Computed values

When YbTe [Fm3̄m] is calculated with PBEsol, the cell volume V (8 atoms) is 241.5 Å³ and the volume per atom is 30.19 Å³. We ran r2SCAN+U+rVV10 on CaNi₃O₇ [R3̄] and found that its unit cell volume (hexagonal axes) is 730.0 Å³ and its number of formula units Z is 6. We ran r2SCAN on Ti₄SiN₃ [P3̄m1] and found that its conventional cell volume (Z = 2) is 174.2 Å³ and its volume per atom is 10.89 Å³. We ran PET-OMat-S (machine-learned potential) on SrRuO₃ [I4/mcm] and found that its unit cell volume is 248.3 Å³ and its number of formula units Z is 4. When Sc5Co4Ag [P4/mmm] is calculated with r2SCAN+rVV10, the volume of the unit cell is 162.2 Å³ and the number of formula units Z is 1. We ran r2SCAN on ScW₅Mo₆ [Immm] and found that its unit cell volume (Z = 2) is 383.3 Å³. When PbZn₅S₄Te₂ [Cm] is calculated with HSE06, the volume of the unit cell (24 atoms) is 596.9 Å³. We ran r2SCAN+rVV10 on LiGaSiTe4 [I-4] and found that its cell volume (Z = 2) is 421.4 Å³ and its volume per atom is 30.10 Å³.